Simulation summary

| formula | space group | functional | result |
|---|---|---|---|
| Cu2O | Pn-3m | PBE | unit-cell volume (Z = 2) 79.25 Å³; volume per atom 13.21 Å³ |
| YAl<sub>2</sub>Ge<sub>2</sub> | No. 164 | PBEsol | unit cell volume 101.6 Å³; number of formula units Z 1; volume per atom 20.33 Å³ |